When CaLaAgGe [F-43m] is calculated with DFT-r2SCAN, the plasma frequency is 3.03 eV, the root mean square (RMS) electron velocity on the Fermi surface is 5.48 ×10⁵ m/s and the λ × ρ0 is 31.7 ×10⁻¹⁶ Ω m².

We ran r²SCAN+rVV10 on LiSbPo2 [C2/c, no. 15] and found that its plasma frequency is 1.72 eV, its root mean square (RMS) electron velocity on the Fermi surface is 5.01 ×10⁵ m/s, its λ × ρ0 is 102 ×10⁻¹⁶ Ω m², its smallest intraband plasma frequency is 0.93 eV, its largest intraband plasma frequency is 2.10 eV and its best-axis ρλ is 74.1 ×10⁻¹⁶ Ω m².

We ran DFT-r2SCAN on Ni2B [Fm-3m, no. 225] and found that its plasma frequency is 6.27 eV, its root mean square (RMS) electron velocity on the Fermi surface is 5.70 ×10⁵ m/s and its λ × ρ0 is 8.49 ×10⁻¹⁶ Ω m².

When MgLa5S8 [I-4, no. 82] is calculated with DFT-r2SCAN, the plasma frequency is 1.37 eV, the root mean square (RMS) electron velocity on the Fermi surface is 2.08 ×10⁵ m/s, the λ × ρ0 is 56.5 ×10⁻¹⁶ Ω m², the smallest intraband plasma frequency is 1.10 eV, the largest intraband plasma frequency is 1.49 eV and the best-axis ρλ is 51.0 ×10⁻¹⁶ Ω m².

We ran DFT-r2SCAN on Zr2V3Rh [R-3m] and found that its plasma frequency is 2.95 eV, its root mean square (RMS) electron velocity on the Fermi surface is 3.49 ×10⁵ m/s, its λ × ρ0 is 20.8 ×10⁻¹⁶ Ω m², its smallest intraband plasma frequency is 2.82 eV, its largest intraband plasma frequency is 3.20 eV and its best-axis ρλ is 17.2 ×10⁻¹⁶ Ω m².

When TaNb2W [P4/mmm] is calculated with DFT-r2SCAN, the plasma frequency is 8.25 eV, the root mean square (RMS) electron velocity on the Fermi surface is 6.49 ×10⁵ m/s, the λ × ρ0 is 5.03 ×10⁻¹⁶ Ω m², the smallest intraband plasma frequency is 8.14 eV, the largest intraband plasma frequency is 8.48 eV and the best-axis ρλ is 4.83 ×10⁻¹⁶ Ω m².

When Zn4Ni2Y3 [C2/m, no. 12] is calculated with DFT-r2SCAN, the plasma frequency is 4.44 eV, the root mean square (RMS) electron velocity on the Fermi surface is 4.36 ×10⁵ m/s, the λ × ρ0 is 11.8 ×10⁻¹⁶ Ω m², the smallest intraband plasma frequency is 3.88 eV, the largest intraband plasma frequency is 5.17 eV and the best-axis ρλ is 9.54 ×10⁻¹⁶ Ω m².

We ran DFT-r2SCAN on MoW2Ti3B4 [Amm2, no. 38] and found that its plasma frequency is 3.89 eV, its root mean square (RMS) electron velocity on the Fermi surface is 4.56 ×10⁵ m/s, its λ × ρ0 is 15.4 ×10⁻¹⁶ Ω m², its smallest intraband plasma frequency is 3.05 eV, its largest intraband plasma frequency is 5.16 eV and its best-axis ρλ is 9.00 ×10⁻¹⁶ Ω m².

When Ir2Ca3As4 [C2/m, no. 12] is calculated with DFT-r2SCAN, the plasma frequency is 2.84 eV, the root mean square (RMS) electron velocity on the Fermi surface is 4.08 ×10⁵ m/s, the λ × ρ0 is 26.3 ×10⁻¹⁶ Ω m², the smallest intraband plasma frequency is 1.31 eV, the largest intraband plasma frequency is 3.63 eV and the best-axis ρλ is 16.7 ×10⁻¹⁶ Ω m².

We ran r²SCAN+rVV10 on Pt2PTe2 [P63/mmc] and found that its plasma frequency is 4.22 eV, its root mean square (RMS) electron velocity on the Fermi surface is 5.43 ×10⁵ m/s, its λ × ρ0 is 15.8 ×10⁻¹⁶ Ω m², its smallest intraband plasma frequency is 4.12 eV, its largest intraband plasma frequency is 4.40 eV and its best-axis ρλ is 15.2 ×10⁻¹⁶ Ω m².

We ran DFT-r2SCAN on CoThSiC [P4/nmm, no. 129] and found that its plasma frequency is 4.00 eV, its root mean square (RMS) electron velocity on the Fermi surface is 4.76 ×10⁵ m/s, its λ × ρ0 is 14.9 ×10⁻¹⁶ Ω m², its smallest intraband plasma frequency is 3.30 eV, its largest intraband plasma frequency is 5.12 eV and its best-axis ρλ is 9.32 ×10⁻¹⁶ Ω m².

When Zn3PdZr2 [Fmmm, no. 69] is calculated with DFT-r2SCAN, the plasma frequency is 4.25 eV, the root mean square (RMS) electron velocity on the Fermi surface is 4.76 ×10⁵ m/s, the λ × ρ0 is 13.4 ×10⁻¹⁶ Ω m², the smallest intraband plasma frequency is 2.48 eV, the largest intraband plasma frequency is 6.42 eV and the best-axis ρλ is 6.15 ×10⁻¹⁶ Ω m².

When NbTi2As2 [P4/mbm, no. 127] is calculated with DFT-r2SCAN, the plasma frequency is 3.58 eV, the root mean square (RMS) electron velocity on the Fermi surface is 3.71 ×10⁵ m/s, the λ × ρ0 is 15.7 ×10⁻¹⁶ Ω m², the smallest intraband plasma frequency is 2.82 eV, the largest intraband plasma frequency is 3.91 eV and the best-axis ρλ is 14.0 ×10⁻¹⁶ Ω m².

When Zn7Mg2Sr3 [R-3m, no. 166] is calculated with DFT-r2SCAN, the plasma frequency is 4.53 eV, the root mean square (RMS) electron velocity on the Fermi surface is 6.33 ×10⁵ m/s, the λ × ρ0 is 16.1 ×10⁻¹⁶ Ω m², the smallest intraband plasma frequency is 3.75 eV, the largest intraband plasma frequency is 4.88 eV and the best-axis ρλ is 14.6 ×10⁻¹⁶ Ω m².

When TaGa2 [Cmcm] is calculated with DFT-r2SCAN, the plasma frequency is 4.60 eV, the root mean square (RMS) electron velocity on the Fermi surface is 6.43 ×10⁵ m/s, the λ × ρ0 is 16.2 ×10⁻¹⁶ Ω m², the smallest intraband plasma frequency is 3.60 eV, the largest intraband plasma frequency is 5.49 eV and the best-axis ρλ is 11.2 ×10⁻¹⁶ Ω m².

When Ir2Ni5Cr2 [P-1, no. 2] is calculated with DFT-r2SCAN, the plasma frequency is 2.64 eV, the root mean square (RMS) electron velocity on the Fermi surface is 1.82 ×10⁵ m/s, the λ × ρ0 is 14.1 ×10⁻¹⁶ Ω m², the smallest intraband plasma frequency is 2.38 eV, the largest intraband plasma frequency is 2.87 eV and the best-axis ρλ is 12.5 ×10⁻¹⁶ Ω m².

When NbV6Mo5 [Cmmm] is calculated with DFT-r2SCAN, the plasma frequency is 6.50 eV, the root mean square (RMS) electron velocity on the Fermi surface is 5.14 ×10⁵ m/s, the λ × ρ0 is 6.80 ×10⁻¹⁶ Ω m², the smallest intraband plasma frequency is 5.88 eV, the largest intraband plasma frequency is 7.17 eV and the best-axis ρλ is 5.84 ×10⁻¹⁶ Ω m².

We ran DFT-r2SCAN on TiZr3Hf4 [Pmm2, no. 25] and found that its plasma frequency is 2.85 eV, its root mean square (RMS) electron velocity on the Fermi surface is 2.60 ×10⁵ m/s, its λ × ρ0 is 17.4 ×10⁻¹⁶ Ω m², its smallest intraband plasma frequency is 2.70 eV, its largest intraband plasma frequency is 3.05 eV and its best-axis ρλ is 16.3 ×10⁻¹⁶ Ω m².

When Ru3PuB2 [P6/mmm, no. 191] is calculated with DFT-r2SCAN, the plasma frequency is 4.05 eV, the root mean square (RMS) electron velocity on the Fermi surface is 3.11 ×10⁵ m/s, the λ × ρ0 is 11.3 ×10⁻¹⁶ Ω m², the smallest intraband plasma frequency is 3.31 eV, the largest intraband plasma frequency is 5.23 eV and the best-axis ρλ is 6.97 ×10⁻¹⁶ Ω m².

When Zn23Ho6 [Fm-3m, no. 225] is calculated with DFT-r2SCAN, the plasma frequency is 3.35 eV, the root mean square (RMS) electron velocity on the Fermi surface is 4.88 ×10⁵ m/s and the λ × ρ0 is 22.9 ×10⁻¹⁶ Ω m².

We ran DFT-r2SCAN on Sc4GeAsS2 [P2/m, no. 10] and found that its plasma frequency is 3.90 eV, its root mean square (RMS) electron velocity on the Fermi surface is 6.87 ×10⁵ m/s, its λ × ρ0 is 22.3 ×10⁻¹⁶ Ω m², its smallest intraband plasma frequency is 3.88 eV, its largest intraband plasma frequency is 3.93 eV and its best-axis ρλ is 21.9 ×10⁻¹⁶ Ω m².

We ran DFT-r2SCAN on InRu5Hf2B2 [P4/mbm, no. 127] and found that its plasma frequency is 3.40 eV, its root mean square (RMS) electron velocity on the Fermi surface is 3.11 ×10⁵ m/s, its λ × ρ0 is 15.1 ×10⁻¹⁶ Ω m², its smallest intraband plasma frequency is 2.68 eV, its largest intraband plasma frequency is 4.50 eV and its best-axis ρλ is 9.48 ×10⁻¹⁶ Ω m².

When AlPtFe [Cmcm, no. 63] is calculated with DFT-r2SCAN, the plasma frequency is 5.25 eV, the root mean square (RMS) electron velocity on the Fermi surface is 6.21 ×10⁵ m/s, the λ × ρ0 is 12.9 ×10⁻¹⁶ Ω m², the smallest intraband plasma frequency is 3.71 eV, the largest intraband plasma frequency is 6.46 eV and the best-axis ρλ is 8.97 ×10⁻¹⁶ Ω m².

When Pd3B [Pnma, no. 62] is calculated with DFT-r2SCAN, the plasma frequency is 4.42 eV, the root mean square (RMS) electron velocity on the Fermi surface is 5.21 ×10⁵ m/s, the λ × ρ0 is 13.8 ×10⁻¹⁶ Ω m², the smallest intraband plasma frequency is 3.60 eV, the largest intraband plasma frequency is 4.85 eV and the best-axis ρλ is 12.0 ×10⁻¹⁶ Ω m².

We ran DFT-r2SCAN on InAg12Mg3 [P4/mmm, no. 123] and found that its plasma frequency is 7.64 eV, its root mean square (RMS) electron velocity on the Fermi surface is 12.0 ×10⁵ m/s, its λ × ρ0 is 10.5 ×10⁻¹⁶ Ω m², its smallest intraband plasma frequency is 7.17 eV, its largest intraband plasma frequency is 7.87 eV and its best-axis ρλ is 9.90 ×10⁻¹⁶ Ω m².

When Rh2FeZr3 [P4/mmm, no. 123] is calculated with DFT-r2SCAN, the plasma frequency is 4.97 eV, the root mean square (RMS) electron velocity on the Fermi surface is 4.80 ×10⁵ m/s, the λ × ρ0 is 9.99 ×10⁻¹⁶ Ω m², the smallest intraband plasma frequency is 4.06 eV, the largest intraband plasma frequency is 5.37 eV and the best-axis ρλ is 8.53 ×10⁻¹⁶ Ω m².

When Ga9Co3Sm2 [Cmcm, no. 63] is calculated with DFT-r2SCAN, the plasma frequency is 2.77 eV, the root mean square (RMS) electron velocity on the Fermi surface is 3.49 ×10⁵ m/s, the λ × ρ0 is 24.0 ×10⁻¹⁶ Ω m², the smallest intraband plasma frequency is 2.13 eV, the largest intraband plasma frequency is 3.07 eV and the best-axis ρλ is 19.6 ×10⁻¹⁶ Ω m².

When AlAg2Pd3 [Cmmm, no. 65] is calculated with DFT-r2SCAN, the plasma frequency is 5.54 eV, the root mean square (RMS) electron velocity on the Fermi surface is 8.61 ×10⁵ m/s, the λ × ρ0 is 14.6 ×10⁻¹⁶ Ω m², the smallest intraband plasma frequency is 4.52 eV, the largest intraband plasma frequency is 6.44 eV and the best-axis ρλ is 11.3 ×10⁻¹⁶ Ω m².

When GaPtRhMg [F-43m, no. 216] is calculated with DFT-r2SCAN, the plasma frequency is 5.36 eV, the root mean square (RMS) electron velocity on the Fermi surface is 5.36 ×10⁵ m/s and the λ × ρ0 is 12.9 ×10⁻¹⁶ Ω m².

We ran DFT-r2SCAN on CuAcLaS4 [P21/m, no. 11] and found that its plasma frequency is 2.84 eV, its root mean square (RMS) electron velocity on the Fermi surface is 8.75 ×10⁵ m/s, its λ × ρ0 is 53.3 ×10⁻¹⁶ Ω m², its smallest intraband plasma frequency is 0.07 eV, its largest intraband plasma frequency is 4.91 eV and its best-axis ρλ is 17.8 ×10⁻¹⁶ Ω m².

When Sn3ZnY4 [Pmm2, no. 25] is calculated with DFT-r2SCAN, the plasma frequency is 2.55 eV, the root mean square (RMS) electron velocity on the Fermi surface is 3.27 ×10⁵ m/s, the λ × ρ0 is 27.0 ×10⁻¹⁶ Ω m², the smallest intraband plasma frequency is 1.61 eV, the largest intraband plasma frequency is 3.33 eV and the best-axis ρλ is 16.4 ×10⁻¹⁶ Ω m².

We ran DFT-r2SCAN on In2AuLa8 [C2/m, no. 12] and found that its plasma frequency is 2.02 eV, its root mean square (RMS) electron velocity on the Fermi surface is 2.50 ×10⁵ m/s, its λ × ρ0 is 32.3 ×10⁻¹⁶ Ω m², its smallest intraband plasma frequency is 1.78 eV, its largest intraband plasma frequency is 2.42 eV and its best-axis ρλ is 23.7 ×10⁻¹⁶ Ω m².